Computed values

Y2Bi2O7 (No. 4) by DFT-r2SCAN => volume of the unit cell (Z = 4) 632.3 Å³
NbWS4 (No. 6) by rev-vdW-DF2 => volume of the unit cell 110.3 Å³, number of atoms in the cell 6
calcium cyanamide (No. 166) by PET-OMat-S (machine-learned potential) => volume of the unit cell (hexagonal axes, Z = 3) 178.9 Å³, volume per atom 14.91 Å³
ScAgCr2O8 (No. 119) by DFT-r2SCAN => volume of the unit cell 296.0 Å³, number of atoms in the cell 24, volume per atom 12.33 Å³
ZrMn3Pd12 (No. 123) by SevenNet-0 (machine-learned potential) => volume of the unit cell 250.1 Å³, number of atoms in the cell 16, volume per atom 15.63 Å³
Ru7Cu (No. 225) by DFT-PBEsol => volume of the unit cell (Z = 4) 422.7 Å³
GaRhSe3 (No. 160) by r²SCAN+rVV10 => volume of the unit cell (hexagonal axes, 15 atoms) 327.0 Å³
TaRuCo (No. 194) by DFT-PBEsol => volume of the unit cell 80.93 Å³, number of atoms in the cell 6